rhombohedral HgZnSe2 (R3m, #160)
functional: DFT-HSE06
calculated band gap: 0.76 eV

monoclinic Cs2S2O7 (C2/c, #15)
functional: DFT-r2SCAN
hull distance: 0.0 meV atom⁻¹
cohesive energy of the solid: 4.27 eV atom⁻¹
ρ_calc: 3.43 g cm⁻³

tetragonal LaNiRhGa2 (P4/nmm, #129)
functional: DFT-r2SCAN
R(450 nm): 53 %
R(550 nm): 58 %
R(633 nm): 55 %
R(650 nm): 55 %

MgSc2O (R3m)
functional: DFT-PBEsol
DOS within ~0.2 eV of EF: 0.752 states/eV per atom
mean Fermi speed: 2.684 10⁵ m/s
G_VRH: 22.10 GPa
E_Hill: 60.74 GPa
elastic constant C11: 150.9 GPa
elastic constant C12: 62.18 GPa

monoclinic Cu2AsF6 (C2/c, #15)
functional: r2SCAN+U+rVV10
density of electronic states at εF: 0.24 per eV per atom

orthorhombic CaAgVO4 (Pnma, #62)
functional: DFT-r2SCAN
energy separation between the two highest valence bands: 0.00 eV

rhombohedral Ba2SrV2O8 (R3m, #160)
functional: DFT-r2SCAN
CBM effective mass: 2.90 m_0

tetragonal La2Pd4AgGa3 (P-4m2, #115)
functional: DFT-r2SCAN
ε2^inter(0.5 eV): 101
ε2^inter(0.75 eV): 44
ε2^inter(1 eV): 33
ε2^inter(1.25 eV): 21
ε2^inter(1.5 eV): 15
ε2^inter(2 eV): 9.9

tetragonal CsNbO3 (P4mm, #99)
functional: DFT-PBEsol
elastic constant C33: 58.70 GPa
elastic constant C44: 26.81 GPa
Poisson's ratio (Hill): 0.304
polycrystalline longitudinal elastic wave velocity vl: 4.630 km s⁻¹
transverse elastic wave velocity in the polycrystal: 2.459 km s⁻¹
Debye characteristic temperature from elastic data: 314.2 K

RbMgCd3Sb3 (Pmm2)
functional: r2SCAN+rVV10
average Bader volume of Rb: 31.2 Å3
average Bader volume of Mg: 7.8 Å3
average Bader volume of Cd: 24.4 Å3
average Bader volume of Sb: 44.6 Å3

monoclinic Ca8RhZn2 (C2/m, #12)
functional: DFT-r2SCAN
calcium 3d density of states at the Fermi energy per eV per calcium atom: 0.82
rhodium 4d density of states at the Fermi energy per eV per rhodium atom: 0.18
zinc 3d density of states at the Fermi energy per eV per zinc atom: 0.005

orthorhombic Sr2Sn (Pnma, #62)
functional: r2SCAN with HSE06 band edges
p-type doping limit above the VBM: -0.52 eV

tetragonal Sc3Ni2In (P4/mmm, #123)
functional: DFT-r2SCAN
mean atomic volume: 17.8 Å3/atom

LaNiZnGa2 (Imm2)
functional: DFT-r2SCAN
ε2^inter(0.5 eV): 66
ε2^inter(0.75 eV): 47
ε2^inter(1 eV): 34
ε2^inter(1.25 eV): 26
ε2^inter(1.5 eV): 20
ε2^inter(2 eV): 15

hexagonal Ti6Ge2Sb (P-62m, #189)
functional: DFT-r2SCAN
remark: metallic, and in good metals electrons carry most of the heat
Pugh ratio (K/G): 2.08
vl: 6.04 km s⁻¹
shear wave velocity: 3.27 km s⁻¹
average elastic wave velocity vm: 3.65 km s⁻¹
ΘD: 421 K
minimum lattice thermal conductivity: 1.1 W/m-K

IrCo5Ag2 (Amm2), -0.5% uniaxial strain along [001]
functional: PBEsol+DMFT
largest long-lived d-shell local moment in the paramagnetic state: 1.582 μ_B
largest equal-time local magnetic moment of any d shell: 1.851 μ_B

rhombohedral Yb3Pt4 (R-3, #148)
functional: DFT-r2SCAN
remark: doubtful: the average over energy may be far from the value at the Fermi level itself, and can even change the other way
DOS within ~0.4 eV of EF: 6.546 states/eV per atom

Pt(111) [Fm-3m]/GaS(0001) [P63/mmc] interface
functional: r2SCAN+rVV10
shortest interatomic distance across the interface: 2.46 Å
potential step due to the interface dipole: 1.14 eV

orthorhombic U2ZrS5 (Pnma, #62)
functional: DFT-r2SCAN
mean Bader effective charge QB of U: 1.93 e
mean Bader effective charge QB of Zr: 2.15 e
mean Bader effective charge QB of S: -1.20 e

Fe3Al2Si3 (P-1), B on Si's site, site 2i at 0.28 0.04 0.53, in the growth that favours it most
functional: r2SCAN with HSE06 band edges
remark: further charges may be stable
defect formation energy with EF halfway between the VBM and CBM: 0.63 eV

monoclinic Tl3Cu3Ta2S8 (C2, #5), sulfur vacancy, site 4c at 0.17 1.0 0.93, in the growth that favours it most
functional: r2SCAN+rVV10 with HSE06 band edges
remark: further charges may be stable
E_f(q = +2, EF = E_VBM): 1.14 eV
E_f(q = +1, EF = E_VBM): 1.62 eV
E_f(q = 0, EF = E_VBM): 2.67 eV
E_f(q = -1, EF = E_VBM): 4.95 eV
E_f(q = -2, EF = E_VBM): 7.38 eV
E_f(q = -3, EF = E_VBM): 10.20 eV

tetragonal ScSi2NbO8 (I-4m2, #119)
functional: DFT-PBEsol
static relative permittivity: 15.0

hexagonal ScAgGe (P-62m, #189)
functional: r2SCAN, with independent particles
Im(ñ) of the film at 365 nm: 2.56
refractive index n of the film at 365 nm: 2.48

tetragonal CdTi2Mo (P4/mmm, #123)
functional: PET-OMat-S (machine-learned potential)
elastic constant C44: 34.62 GPa
Poisson's ratio (Hill): 0.337
polycrystalline longitudinal elastic wave velocity vl: 4.748 km s⁻¹
transverse elastic wave velocity in the polycrystal: 2.355 km s⁻¹
Debye characteristic temperature from elastic data: 302.6 K